Calculated properties

triclinic Ca4Zr4SnGe7O28 (P1) | r²SCAN | conventional cell volume 599.3 Å³ | number of atoms in the cell 44 | volume per atom 13.62 Å³